Computed values

NiHg$_3$In in R-3m; r2SCAN; density 11.55 g/cm³; cohesive energy 1.72 eV/atom; states at Fermi level 0.59 per eV per atom
BaAlGa in P-6m2; PBEsol; density 4.495 g/cm³; mean distance to the nearest neighbour 2.908 Å; lattice constant a 4.433 Å; lattice constant c 5.080 Å; mean distance from the Ga site to its 3 nearest neighbours 2.559 Å
Na$_2$NiFeO$_4$ in I-4; r2SCAN+U; density 3.56 g/cm³; energy above competing phases 92 meV/atom
Rh2S3 in R-3c; r2SCAN; density 6.14 g/cm³; energy above competing phases -23 meV/atom; cohesive energy 4.58 eV/atom [experiment: Rh2S3 (Pbcn): cohesive energy = 4.61 eV per atom; Rh2S3 (orthorhombic, Pbcn): density = 6.4 g/cm³]
TiMo in Pm-3m; r2SCAN; density 7.62 g/cm³; cohesive energy 5.16 eV/atom; states at Fermi level 1.81 per eV per atom
AlSbI6 in C2/m; r2SCAN+D4; density 4.32 g/cm³; energy above competing phases 2 meV/atom [experiment: AlSbI6 (monoclinic): density = 4.39 g/cm³ (calculated from X-ray cell)]
LiMg$_2$OsH$_5$ in I4mm; r2SCAN; density 5.28 g/cm³; energy above competing phases 69 meV/atom; cohesive energy 3.07 eV/atom
K$_8$Li$_6$Be$_6$GeF$_{30}$ in P3; r2SCAN+rVV10; density 2.22 g/cm³; cohesive energy 4.67 eV/atom